| compound | symmetry | method | result |
|---|---|---|---|
| Hf2V4Cu3C3 | C2/c | r²SCAN | minimum vanadium–carbon bond distance d$_{min}$ 1.98 Å; minimum hafnium–carbon bond distance d$_{min}$ 2.28 Å; shortest Cu–Cu distance 2.58 Å |
| NiYSi$_3$ | #65 | r²SCAN | minimum nickel–silicon bond distance d$_{min}$ 2.26 Å; minimum yttrium–silicon bond distance d$_{min}$ 2.97 Å |
| In$_3$FeSc$_3$Ge$_2$ | #189 | r²SCAN | minimum iron–indium bond distance d$_{min}$ 2.67 Å; minimum indium–germanium bond distance d$_{min}$ 2.73 Å; minimum scandium–iron bond distance d$_{min}$ 2.86 Å |
| Ti3Co4In | P4/mmm | r²SCAN | minimum titanium–cobalt bond distance d$_{min}$ 2.55 Å; minimum cobalt–indium bond distance d$_{min}$ 2.67 Å |
| Sm(HCO2)3 | R3m | r²SCAN | minimum hydrogen–carbon bond distance d$_{min}$ 1.10 Å; minimum carbon–oxygen bond distance d$_{min}$ 1.25 Å; minimum samarium–oxygen bond distance d$_{min}$ 2.42 Å |
| CoPdSb | P4/nmm | r²SCAN | minimum cobalt–antimony bond distance d$_{min}$ 2.49 Å; minimum palladium–antimony bond distance d$_{min}$ 2.64 Å |
| RbCs$_4$Br$_5$ | #139 | r2SCAN+rVV10 | minimum rubidium–bromine bond distance d$_{min}$ 3.46 Å; minimum cesium–bromine bond distance d$_{min}$ 3.54 Å |
| C11H18Cl2N4OPdS | P-1 | r2SCAN+rVV10 | minimum hydrogen–carbon bond distance d$_{min}$ 1.08 Å; minimum nitrogen–carbon bond distance d$_{min}$ 1.35 Å; minimum oxygen–sulfur bond distance d$_{min}$ 1.51 Å; minimum palladium–carbon bond distance d$_{min}$ 1.96 Å; minimum palladium–chlorine bond distance d$_{min}$ 2.38 Å |